According to WC, L12 Pt3Cr ((110) plane strained biaxially by -3%) has a density of states within about 0.2 eV of the Fermi level of 1.063 states/eV per atom, a mean Fermi velocity of 3.378 10⁵ m/s, a spin polarisation near the Fermi level of 58.25 % and a largest spin moment on one atom of 2.590 μB. Experimentally, unstrained Pt3Cr (Pm-3m) has an ordered moment of 2.22 μB (for Cr, 300 K, ordered alloy). At the HSE06+BSE level, CaNbNO2 [P4mm] shows a binding energy of the lowest direct exciton of 0.552 eV, an energy of the lowest bright exciton of 2.791 eV and a refractive index at 589 nm with excitons of 2.272. According to r²SCAN, Sr4Ba2N3H3 [#12] ((010) plane strained biaxially by +1.5%) has an electron effective mass of 0.60 m_e. According to r2SCAN+rVV10, MgRb2Se2 [#72] has a quadrupole coupling size (Mg) of 2.88 MHz, a highest NQR line (Mg) of 0.864 MHz, a field gradient Vzz (Se) of -4.74 ×10²¹ V/m² and a field gradient's asymmetry (Se) of 0.17. According to r²SCAN, TaBiO4 [#52] (calculated at 600 K) has a cubic forces at classical thermal displacements percent of harmonic of 19, a four phonon percent of heat carrying phonons scattering of 18 and a tunnelling percent of conductivity of 37. At the mBEEF level, BiAg2Sb [#51] (SL with (m, n) = (1, 1)) (remark: doubtful) shows a reflectance at 589 nm of 77.49 %, a refractive index at 589 nm of 1.673 and an extinction coefficient at 589 nm of 4.752. According to LC-ωPBE, BaCaOS [P63mc] has a lowest optical phonon at the zone centre (negative if imaginary) of 51.00 cm⁻¹. According to r²SCAN, NiSrAs [#194] has a shear modulus of 39.5 GPa, a Young's modulus of 101 GPa, a Poisson ratio of 0.27, a density of 5.69 g/cm³, a hydrostatic bulk modulus of 72.7 GPa and a universal anisotropy index of 0.14.